- CaLaCuSeS2 in Cmcm, orthorhombic: r2SCAN meta-GGA E_f -1.85 eV per atom
- TiVB3 in Cmcm: r2SCAN meta-GGA E_f -1.01 eV per atom
- TmCu2Ge2 in I4/mmm, tetragonal: r²SCAN+rVV10 E_f -0.54 eV per atom
- ScGa2N3 in Imm2, orthorhombic: r2SCAN meta-GGA E_f -1.03 eV per atom
- Mn3Sn in Pm-3m, cubic: DFT-LDA (remark: not the ground state) E_f 0.28 eV per atom
- CaInSb in Cmcm, orthorhombic: r²SCAN+rVV10 E_f -0.79 eV per atom
- Cr4MoN3 in P63/mmc, hexagonal: DFT-LDA (remark: doubtful: it includes the strain energy of another functional's geometry) E_f -0.39 eV per atom
- La2SSeH2 in P-3m1, trigonal: RPA@r²SCAN E_f -1.75 eV per atom
- MgTaOs2 in P4/mmm: optPBE-vdW E_f -0.22 eV per atom
- double perovskite Ba2MnReO6: r2SCAN meta-GGA E_f -2.51 eV per atom
- C12H6N4 in P-1: r²SCAN+rVV10 E_f 0.15 eV per atom
- FrOsF6 in R-3, rhombohedral: r2SCAN meta-GGA E_f -2.41 eV per atom
- AlGeSe3 in P-31m, trigonal: rev-vdW-DF2 E_f -0.54 eV per atom
- V4MoIr5 in P4/mmm, tetragonal: MS-B86bl (remark: doubtful: it includes the strain energy of another functional's geometry) E_f -0.51 eV per atom
- In5GaAsPSb4 in Cm, monoclinic: r²SCAN+D3(BJ) E_f -0.23 eV per atom
- CdAlPSe in R3m, rhombohedral: GAM E_f -0.16 eV per atom
- Ba8Ag7CuTe8F8 in I-4m2: r²SCAN+rVV10 E_f -2.20 eV per atom
- rocksalt rubidium fluoride in Fm-3m, cubic: PET-MAD (a learned potential that was trained on r²SCAN), at its own relaxed structure and not DFT's E_f -2.89 eV per atom [lab value: formation enthalpy -553.4 kJ/mol (298 K)]
- C14H14N4O4 in P-1, triclinic: rVV10 E_f -0.28 eV per atom
- BiNi2AlO6 in Pnma, orthorhombic: r²SCAN+U+rVV10 E_f -1.64 eV per atom
- Rb2SrNiF6 in Fm-3m, cubic: r²SCAN+U E_f -3.16 eV per atom
- Sc2SiSe in Cmcm, orthorhombic: r²SCAN+rVV10 E_f -1.40 eV per atom
- Zn8Ge6IrNbO24 in P-1, triclinic: r²SCANh E_f -1.70 eV per atom
- MgRuCoSi in F-43m: r²SCAN+rVV10 (remark: doubtful: it includes the strain energy of another functional's geometry) E_f -0.30 eV per atom
- InB3N2Sb2 in P-4m2, tetragonal: GGA-PBEsol E_f 0.53 eV per atom
- MoGe2 in Pnma: r2SCAN meta-GGA E_f -0.14 eV per atom
- La3PuO8 in Cmcm: r²SCAN+U E_f -3.33 eV per atom
- KNa2GdBr6 in R3: r²SCAN+rVV10 E_f -1.95 eV per atom
- BaLu2O4 in Cmcm, orthorhombic: r2SCAN meta-GGA E_f -3.53 eV per atom
- CrTiBr5 in Immm: HSE06 hybrid DFT (remark: doubtful: it includes the strain energy of another functional's geometry) E_f -1.17 eV per atom
- Y2RhAuAl4 in Amm2: AM05 E_f -0.76 eV per atom
- CeMgPd5P2 in P4/mmm: r2SCAN meta-GGA E_f -0.89 eV per atom